Compound  Space group  Method  Remark  Net moment [μB/formula unit]
Fe12Pt3Pd  I4/mmm  GGA-PBEsol  another spin order may be lower  32.18
trigonal strontium hafnium iron oxide Sr3HfFe2O9  P-3m1  GGA-PBEsol  -  6.19
Sr2TiVTe6  P-3m1  GGA-PBE  another spin order may be lower  1.3
triclinic O14 P4 Ru2 Tl1  P-1  r²SCAN  -  0.00